Simulation summary

BaBi2 [P21/m] by r²SCAN+rVV10 -> states at the Fermi level 0.12 per eV per atom
Al(OH)2At·2H2O [C2/c] by r²SCAN+rVV10 -> highest phonon frequency 3741 cm-1, highest longitudinal phonon frequency at gamma 3741 cm-1, mean phonon frequency 996 cm-1, Debye temperature of the mean phonon frequency 1911 K, widest phonon gap 1732 cm-1, zero point energy 185.3 meV/atom
Ca3Cu2Zn7 [R-3m] by r²SCAN -> states at the Fermi level 0.47 per eV per atom
V7Al [R-3m] by r²SCAN -> mean Bader basin volume (V) 13.4 Å³, mean Bader basin volume (Al) 15.3 Å³
Ca4GeN4 [P21/c], nitrogen self-interstitial (N_{i}), growth conditions most conducive to defect formation by r²SCAN with HSE06 band edges -> formation energy with Fermi level at valence band top (charge -3) 9.01 eV
ordered CrAl0.5In0.5Se3 [Cm] by HSE -> calculated band gap 1.0 eV
CaHe2ZrF6 [Fm-3m], (110) surface, 6.0 Å film by GGA-PBEsol -> surface ionization energy 9.1 eV
rutile TiO2 [P42/mnm], F on O's site next to F on O's site by HSE (remark: sensitive to the host's soft mode) -> binding energy (positive if they attract) (Fermi level at the host's own trapped hole's level) 0.07 eV, binding energy (positive if they attract) (Fermi level at mid-gap) 0.07 eV, binding energy (positive if they attract) (Fermi level at the host's own trapped electron's level) 0.03 eV, binding energy (positive if they attract) (between neutral defects) 0.03 eV
Ga2Rh2Zn [P4/mbm] by r²SCAN -> field gradient Vzz (Ga) -5.77 ×10²¹ V/m², field gradient's asymmetry (Ga) 0.46, quadrupole coupling size (Ga) 23.8 MHz, highest NQR line (Ga) 12.3 MHz
AcCsO6Te2 [C2/c] by r²SCAN -> energy above hull 9 meV/atom, cohesive energy 4.57 eV/atom, density 5.64 g/cm³, formation energy with spin-orbit coupling -1.974 eV/atom
OSiY [R-3m] by r²SCAN -> percent change of axes for 1 percent of volume (a) 0.30, percent change of axes for 1 percent of volume (c) 0.40
Cu2GeSSe2 [Cmc21] by PBEsol+D3(BJ) -> onset of strong absorption (10 per μm) 0.959 eV, reflectance at 589 nm 35.51 %, refractive index at 589 nm 3.166, extinction coefficient at 589 nm 1.510, refractive index at 193 nm 2.256, extinction coefficient at 193 nm 1.825